Calculated properties

We ran PBEsol on LiCa2PtN2 in Pmmm and found that its unit cell volume (Z = 1) is 96.12 Å³.